At the r2SCAN level, a sheet of SnTe shows an ionisation energy of 4.18 eV.
According to r2SCAN+rVV10, the (001) surface of AlTeBr (Pbca) has a surface ionisation energy of 6.81 eV.
At the r2SCAN level, the (010) facet of monoclinic O8 Ta1 Ti3 (P2) (terminated by 2 O over Ti, from the bulk band edges) shows a surface ionisation energy of 4.23 eV.
At the r2SCAN+rVV10 level, the (010) surface of Ag2ZnSiO4 (Pc) shows a surface ionisation energy of 5.71 eV.
According to HSE06, the (100) facet of low-temperature Ru2Ge3 (terminated by Ge over Ge and Ru, from the bulk band edges) has a surface ionisation energy of 4.72 eV.
At the HSE06 level, the (0001) surface of Bi4SnTe7 (P-3m1) (ending in Te over Bi, Te and Sn, from the bulk band edges) shows a surface ionisation energy of 5.18 eV.
At the r2SCAN level, the (010) facet of monoclinic C7 Y4 (P21/c) (terminated by Y over Y and C, from the bulk band edges) shows a surface ionisation energy of 3.65 eV.
At the r2SCAN level, the (100) facet of orthorhombic Ba1 Mg2 O7 Ti2 (Imm2) (terminated by Ba1 Mg2 O7 Ti2 over Ba1 Mg2 O7 Ti2, from the bulk band edges) shows a surface ionisation energy of 5.05 eV.
At the PBEsol level, the (010) facet of monoclinic Ac1 C1 F1 N2 (P21/m) (6.2 Å thin film) shows a surface ionisation energy of 4.85 eV.
According to r2SCAN, the (010) facet of orthorhombic Cd2 S3 Zn1 (Imm2) (terminated by CdS over ZnS, from the bulk band edges) has a surface ionisation energy of 6.20 eV.
According to r2SCAN, the (110) surface of NdP3O9 (C2221) (ending in NdO over 2 O, from the bulk band edges) (remark: 4f levels left out) has a surface ionisation energy of 6.94 eV.
According to r2SCAN+rVV10, the (110) facet of tetragonal Cd1 Cl5 Cs3 (I4/mcm) (terminated by a half-occupied layer of Cs2Cl2 over CsCl2, from the bulk band edges) has a surface ionisation energy of 6.26 eV.
According to r2SCAN, the (100) facet of triclinic B2 Ca1 O8 Si2 (P-1) (terminated by O over SiO, from the bulk band edges) has a surface ionisation energy of 8.11 eV.
At the r2SCAN+rVV10 level, the (100) facet of tetragonal Ba2 Hf1 S2 Te2 (I4/mmm) (terminated by Ba2 Hf1 S2 Te2 over Ba2 Hf1 S2 Te2, from the bulk band edges) shows a surface ionisation energy of 4.66 eV.
According to r2SCAN, the (100) facet of tetragonal O4 V1 Y1 (I41/amd) (terminated by O over YVO2, from the bulk band edges) has a surface ionisation energy of 7.94 eV.
According to HSE06, the (100) surface of Mg6SiO8 (Fm-3m) (ending in O over Mg4O2, from the bulk band edges) has a surface ionisation energy of 6.53 eV.
According to r2SCAN+rVV10, the (11-20) surface of RbNbCl6 (R-3m) (14.4 Å film) has a surface ionisation energy of 7.58 eV.
According to r2SCAN+rVV10, the (0001) facet of rhombohedral Dy1 Te2 Tl1 (R-3m) (terminated by a half-occupied layer of Tl over Te, from the bulk band edges) (remark: 4f levels left out) has a surface ionisation energy of 3.33 eV.
At the r2SCAN level, the (100) facet of half-Heusler ScAuSn (terminated by a half-occupied layer of Au over ScSn, from the bulk band edges) shows a surface ionisation energy of 4.08 eV.
At the HSE06 level, the (11-1) facet of monoclinic Al2 Cu2 S3 Te1 (C2) (terminated by CuAlTeS over Al, from the bulk band edges) shows a surface ionisation energy of 6.07 eV.
According to r2SCAN, the (011) surface of Al2Zr5O13 (P2/m) has a surface ionisation energy of 7.41 eV.
At the HSE06 level, the (0001) facet of hexagonal H13 Li1 Mg4 Ru2 (P63/mmc) (terminated by MgH3 over Ru, from the bulk band edges) shows a surface ionisation energy of 6.31 eV.
At the HSE06 level, the (110) surface of ZnGeAsP (I212121) (ending in ZnGeP2 over ZnGeAs2, from the bulk band edges) shows a surface ionisation energy of 5.47 eV.
According to r2SCAN, the (100) surface of half-Heusler ScNiBi (F-43m) (ending in half a plane of Ni over ScBi, from the bulk band edges) has a surface ionisation energy of 3.68 eV.
According to r2SCAN+rVV10, the (001) facet of orthorhombic O3 Pd1 Sr2 (Immm) has a surface ionisation energy of 3.01 eV.
At the r2SCAN level, the (010) surface of BaAgBiSe3 (P21/m) (4.3 Å film) shows a surface ionisation energy of 4.89 eV.
At the HSE06 level, the (001) facet of tetragonal Ba3 Cl2 In2 O5 (I4/mmm) (terminated by Cl over Ba, from the bulk band edges) shows a surface ionisation energy of 6.19 eV.
According to r2SCAN, the (211) facet of cubic Ba2 O6 Pb1 Ti1 (Fm-3m) has a surface ionisation energy of 5.33 eV.
At the r2SCAN level, the (110) facet of monoclinic Cu1 Ga1 S1 Te1 (Cc) (terminated by Cu over Te, from the bulk band edges) shows a surface ionisation energy of 4.96 eV.
According to r2SCAN, the (10-1) facet of monoclinic F1 Ga1 O6 P2 (C2/c) (terminated by PO over GaO4F, from the bulk band edges) has a surface ionisation energy of 10.36 eV.
At the r2SCAN+rVV10 level, the (0001) facet of trigonal Hf1 Se2 (P-3m1) shows a surface ionisation energy of 5.87 eV.
According to r2SCAN+U, the (10-14) facet of rhombohedral Cr1 F6 Mo1 (R-3) (terminated by F over F and CrMoF2, from the bulk band edges) has a surface ionisation energy of 7.21 eV.